compound  space group  functional  remark  result
Co7Ga  Fm-3m, cubic  r²SCAN  -  total spin moment per formula unit 11.94 μB
Sc6MgAl  P4/mmm  r²SCAN  -  total spin moment 3.54 μB per formula unit
Ba2MnNiO6  P4/mmm, tetragonal  GGA-PBE  another spin order may be lower  total magnetic moment 4.06 μB per formula unit
Rb2LiNi3F12  C2/m  r²SCAN  another spin order may be lower  net magnetic moment 1.01 μB/formula unit
β-tellurium(VI) oxide  -  HSE  -  net magnetic moment 0.00 μB per formula unit
YMgAl  P-62m, hexagonal  r²SCAN  -  total spin moment per formula unit 0.00 μB
L12 CoPt3  -  r²SCAN  the magnetic order is undecided  magnetic moment 0.00 μB/formula unit
BaY2Si2O7F2  P-1, triclinic  r2SCAN+rVV10  -  net moment 0.00 μB/formula unit
WReS3Se  P3m1  PBE+D3(BJ)  -  total magnetic moment 0.27 μB per formula unit
FeRu3Si2  P4/mmm, tetragonal  r²SCAN  -  magnetic moment 0.00 μB per formula unit
V2SiO5  P-1, triclinic  r2SCAN+U  -  total spin moment 0.00 μB/formula unit
Ru2Co8In5Ga  I4/mmm, tetragonal  r²SCAN  another spin order may be lower  magnetic moment per formula unit 12.85 μB
RhSb2 (rhodium diantimonide)  Pa-3, cubic  r²SCAN  -  magnetic moment per formula unit 0.00 μB
Ga2Te5 (digallium pentatelluride)  C2/m, monoclinic  r²SCAN  -  magnetic moment 0.00 μB/formula unit
La2CoAl2O7  P-421m, tetragonal  r2SCAN+U  -  magnetic moment per formula unit 0.00 μB
CsTi3Sb5  P6/mmm  GGA-PBE  -  magnetic moment 0.00 μB per formula unit
Ni15S32  C2/m, monoclinic  r²SCAN  -  total magnetic moment per formula unit 2.19 μB
NaMoO3F  P21/m, monoclinic  r²SCAN  -  magnetic moment per formula unit 0.00 μB
Heusler MnIr2Al  Fm-3m, cubic  LDA  other calculations of this phase find no net moment  total magnetic moment 4.01 μB/formula unit
KICl2  P63/mmc  GGA-PBE  -  magnetic moment 0.00 μB/formula unit
EuCuSeF  P4/nmm, tetragonal  r²SCAN  the magnetic order is undecided  net magnetic moment 7.0 μB per formula unit
MnIrCoSn  F-43m  optB88-vdW  -  magnetic moment per formula unit 5.01 μB
VFeSi  Pnma  GGA-PBE  -  net magnetic moment 0.33 μB per formula unit
Ba3PCl3  Pm-3m  r2SCAN+rVV10  -  net magnetic moment 0.00 μB/formula unit